Computed values

DFT (r2SCAN) gives Cs₂LiBiF₆ (No. 225) a volume of the unit cell of 705.6 Å³ and a number of atoms in the cell of 40.

BLYP gives TiPtSi (No. 189) a cell volume V of 142.8 Å³ and a number of atoms in the cell of 9.

hybrid DFT (HSE06) predicts that Mo₃Pt₅ (No. 123) has a volume of the conventional unit cell (Z = 1) of 119.7 Å³.

HISS predicts that CaCd2ZnSe4 (R3m) has a unit cell volume (hexagonal axes, 24 atoms) of 684.9 Å³.